triclinic VKH₂Cl₈ (space group #2) by r²SCAN+rVV10 → heat capacity per unit mass at constant volume and 298 K 0.688 kJ/(kg K)
monoclinic TiNa₂OS₂ (space group #14) by r2SCAN → theoretical min. direct gap 2.83 eV
V5Mn (space group C2/m) by r2SCAN → ρλ along the worst axis 11.9 ×10⁻¹⁶ Ω m²
MgNiPt2 (space group P4/mmm) by r2SCAN → Ni 3d contribution to N(EF) in states per eV per Ni atom 1.13, Pt 5d contribution to N(EF) in states per eV per Pt atom 0.29
Rb2CeSe3 (space group C2/m) by r²SCAN+rVV10 shifted to the HSE06 gap → refractive index at 589 nm normal to the ab plane 2.73, refractive index na at 589 nm 3.75, nb(589 nm) 3.78
monoclinic TiSbO₅C (space group #11) by r²SCAN+U+rVV10 → enthalpy of formation -1.98 eV/atom
orthorhombic Ni₄Co₃Fe (space group #71), (100)-plane biaxial strain: +0.8% by PBEsol → theoretical electronic band gap 0.00 eV
Cu(111)–BiOCl(001) interface by r²SCAN+rVV10 with HSE06 band edges → barrier height ΦBn 0.01 eV